* SrIn5Al (space group P4/mmm): r²SCAN energy above hull 85 meV/atom, cohesive energy 2.69 eV/atom, states at Fermi level 0.38 per eV per atom, unenhanced Sommerfeld coefficient 6.30 mJ/(mol K²), density 6.10 g/cm³
* Mn2Rh4GaAl (space group P4/mmm): r²SCAN energy above hull 0.0 meV/atom, cohesive energy 5.10 eV/atom, states at Fermi level 0.47 per eV per atom, unenhanced Sommerfeld coefficient 8.88 mJ/(mol K²), density 9.42 g/cm³
* Mn5Pd6Au (space group Immm): r²SCAN energy above hull 0.0 meV/atom, cohesive energy 4.20 eV/atom, states at Fermi level 0.18 per eV per atom, unenhanced Sommerfeld coefficient 5.2 mJ/(mol K²), density 10.24 g/cm³, formation energy with spin-orbit coupling -0.514 eV/atom
* La2Ag2Sn (space group P4/mbm): r²SCAN energy above hull 87 meV/atom, cohesive energy 3.86 eV/atom, states at Fermi level 0.60 per eV per atom, unenhanced Sommerfeld coefficient 7.10 mJ/(mol K²), density 7.55 g/cm³, formation energy with spin-orbit coupling -0.493 eV/atom
* Hf3Rh5 (space group Cmmm): r²SCAN energy above hull 8 meV/atom, cohesive energy 6.72 eV/atom, states at Fermi level 0.42 per eV per atom, unenhanced Sommerfeld coefficient 7.92 mJ/(mol K²), density 13.52 g/cm³, formation energy with spin-orbit coupling -0.941 eV/atom
* Nb2Ni2Zn (space group P4/mbm): r²SCAN energy above hull 75 meV/atom, cohesive energy 4.89 eV/atom, states at Fermi level 0.80 per eV per atom, unenhanced Sommerfeld coefficient 9.40 mJ/(mol K²), density 8.52 g/cm³
* Rb2TlCdBr6 (space group P2_1/c): r2SCAN+rVV10 energy above hull 49 meV/atom, cohesive energy 2.74 eV/atom, states at Fermi level 0.26 per eV per atom, unenhanced Sommerfeld coefficient 6.2 mJ/(mol K²), density 4.76 g/cm³, formation energy with spin-orbit coupling -1.299 eV/atom
* Ca2GaSn4 (space group I4/mmm): r²SCAN energy above hull 140 meV/atom, cohesive energy 3.21 eV/atom, states at Fermi level 0.52 per eV per atom, unenhanced Sommerfeld coefficient 8.47 mJ/(mol K²), density 5.38 g/cm³, formation energy with spin-orbit coupling -0.351 eV/atom
* W5Ir6Pt (space group Immm): r²SCAN energy above hull 67 meV/atom, cohesive energy 7.62 eV/atom, states at Fermi level 0.48 per eV per atom, unenhanced Sommerfeld coefficient 13.6 mJ/(mol K²), density 21.13 g/cm³, formation energy with spin-orbit coupling -0.255 eV/atom
* TiPt2Zn2Ga (space group Pmc2_1): r²SCAN energy above hull 82 meV/atom, cohesive energy 4.27 eV/atom, states at Fermi level 0.30 per eV per atom, unenhanced Sommerfeld coefficient 4.32 mJ/(mol K²), density 11.51 g/cm³, formation energy with spin-orbit coupling -0.618 eV/atom
* Fe5Pt4 (space group I4/mmm): r²SCAN energy above hull 61 meV/atom, cohesive energy 5.37 eV/atom, states at Fermi level 0.59 per eV per atom, unenhanced Sommerfeld coefficient 12.42 mJ/(mol K²), density 14.18 g/cm³, formation energy with spin-orbit coupling -0.238 eV/atom
* Sr3Ga2Sn2 (space group Immm): r²SCAN energy above hull 0.0 meV/atom, cohesive energy 3.23 eV/atom, states at Fermi level 0.27 per eV per atom, unenhanced Sommerfeld coefficient 4.41 mJ/(mol K²), density 4.90 g/cm³, formation energy with spin-orbit coupling -0.717 eV/atom